First-principles data

We ran r2SCAN meta-GGA on SrPt₄As₆ (C2/c, no. 15) and found that its nearest neighbours (As–As) is 2.42 Å, its nearest neighbours (Pt–As) is 2.45 Å and its nearest neighbours (Sr–Pt) is 2.95 Å. When electron carriers in Cu₂MgSnSe₄ (P4̄2m, no. 111) is calculated with HSE06 + SOC, the Seebeck coefficient at 300 K (doping 1e+18 per cm³) is -290 μV/K, the Seebeck coefficient at 300 K (doping 1e+19 per cm³) is -120 μV/K and the Seebeck coefficient at 300 K (doping 1e+20 per cm³) is -41 μV/K.